According to HSE, CH3Cl3Te in P21/c has a theoretical bandgap of 3.98 eV.

According to GGA-PBEsol, Ag₂F₅ in C2/c has a theoretical bandgap of 0.00 eV.

According to r²SCAN, PbB₂Se₄ in I422 has a theoretical bandgap of 2.19 eV.

According to r²SCAN, Na2MgInF7 in Pnma has a theoretical bandgap of 5.98 eV.

At the HSE level, U₂RuPt₃Si₄ in P4̄m2 shows a theoretical bandgap of 0.00 eV.

At the r²SCAN level, Sr₆YPd₁₇ in R3m shows a theoretical bandgap of 0.00 eV.

According to HSE06+D3(BJ), Mo2S2SeTe in Cm (+2% biaxial strain in the (100) plane) has a theoretical bandgap of 0.82 eV.

According to optB86b-vdW, the (111) surface plane of L12 Ag₃In (4.8 Å film) has a theoretical bandgap of 0.00 eV.

At the r²SCAN level, PtSnGe in F4̄3m shows a theoretical bandgap of 0.00 eV.

According to revPBE0, Ag₂CdZn₃Ga₂S₈ in P1 (at 6 GPa) has a theoretical bandgap of 3.72 eV.

According to HSE, BiCuSe₂ in Pnma has a theoretical bandgap of 1.00 eV.

At the HSE level, HfU₃N₄ in Pm3̄m shows a theoretical bandgap of 0.00 eV.